When NaAgTa2N4 [P1] is calculated with DFT (PBEsol) (remark: doubtful: it relaxed to a cell whose proportions differ from the given one's by over 8%), the unit cell volume (Z = 3) is 356.7 Å³.